DFT results

monoclinic plutonium tetrabromide (C2/c) by r²SCAN+rVV10 => total spin moment per formula unit 4.0 μB